{"compound": "KSbS2", "space_group": "No. 15", "method": "r2SCAN+rVV10", "bulk modulus [GPa]": 21}
{"compound": "PdAgO2(1 0 0)", "space_group": "No. 12", "system": "5.7 Å film", "method": "HSE06", "calculated band gap [eV]": 1.26}